Calculated properties

r2SCAN meta-GGA gives Sc2CuSn6 [Cmmm] an imaginary part of the dielectric constant due to interband transitions at 0.5 eV of 89, an imaginary part of the dielectric constant due to interband transitions at 0.75 eV of 70, an imaginary part of the dielectric constant due to interband transitions at 1 eV of 47, an imaginary part of the dielectric constant due to interband transitions at 1.25 eV of 46, an imaginary part of the dielectric constant due to interband transitions at 1.5 eV of 42 and an imaginary part of the dielectric constant due to interband transitions at 2 eV of 31.